Formula & Symmetry & Method & Result \\
\hline
YPd2Sn & P21/m & r2SCAN meta-GGA & C44 51.9 GPa; C55 22.9 GPa; C66 26.6 GPa; C15 27.2 GPa; C25 1.4 GPa; C35 19.4 GPa \\
C3N6Y2 & C2/m, No. 12 & r2SCAN meta-GGA & C46 -0.1 GPa \\
C12H11IO4 & P-1 & r²SCAN+rVV10 & C44 9.7 GPa; C55 2.2 GPa; C66 3.7 GPa; C14 -0.6 GPa; C15 0.9 GPa; C16 2.2 GPa \\
Cu2Te & C2/m & r²SCAN+rVV10 & C46 -5.2 GPa \\
Zr4Cu2S (zirconium copper sulfide) & C2/m, No. 12 & r2SCAN meta-GGA & C11 149 GPa; C12 109 GPa; C13 101 GPa; C22 184 GPa; C23 86.4 GPa; C33 200 GPa \\
intermetallic V2WCr3 & Cmmm, No. 65 & r2SCAN meta-GGA & C11 269 GPa; C12 156 GPa; C13 90.7 GPa; C22 255 GPa; C23 85.0 GPa; C33 336 GPa \\
MgTaNbO6 (magnesium tantalum niobium oxide) & P21212, No. 18 & r2SCAN meta-GGA & C44 75.6 GPa; C55 85.9 GPa; C66 100 GPa \\
V4C2P & Cmcm & r2SCAN meta-GGA & C44 71.3 GPa; C55 167 GPa; C66 185 GPa \\